SiGe in Imm2; GFN1-xTB (tight binding); cell volume V: 277.7 Å³; number of formula units Z: 6
Sc<sub>2</sub>InN<sub>3</sub> in P-3m1; GGA-PBEsol; unit-cell volume: 69.57 Å³; number of atoms in the cell: 6; volume per atom: 11.60 Å³
gamma-TaON; r2SCAN meta-GGA; volume of the conventional unit cell: 322.6 Å³; number of atoms in the cell: 24; volume per atom: 13.44 Å³
K<sub>2</sub>Ag<sub>2</sub>SiGeO<sub>6</sub> in C2; GGA-PBEsol; volume of the unit cell: 352.7 Å³; number of formula units Z: 2